Q: What does r2SCAN give for the Pt-Ag compound Pt3Ag5 (Cmmm)?
A: The volume per atom is 16.4 Å³/atom.

Task: estimate the vdW-DF2 result for C15 TaV2 (Fd-3m).
Answer: stiffness matrix element C33 229 GPa, stiffness matrix element C44 27.1 GPa and stiffness matrix element C66 27.1 GPa